Computed values

Ti5Ru3 in No. 123
functional: GGA-PBEsol
conventional cell volume (Z = 1): 116.7 Å³

Rb2PbSnH2 in No. 160
functional: r²SCAN
conventional cell volume (hexagonal axes, 18 atoms): 555.5 Å³

RbK(NH2)2 in Pm
functional: r2SCAN+rVV10
conventional cell volume: 109.8 Å³
number of atoms in the cell: 8

In15B2As15S62F2 in P1
functional: r2SCAN+rVV10
conventional cell volume: 2366 Å³
number of atoms in the cell: 96